MgO3Si [R3c, #161] by rMS-RPBEl → cell volume (hexagonal axes, 30 atoms) 258.3 Å³
Ca3Mg4Sc [P4/mmm, #123] by r2SCAN → cell volume 232.5 Å³, number of atoms in the cell 8
AuNaS2 [Pmmm, #47] by TPSS → cell volume 94.55 Å³, number of atoms in the cell 4
MgLa2TiO6 [R-3] by SevenNet-l3i5 (machine-learned potential) → cell volume (hexagonal axes, Z = 3) 372.9 Å³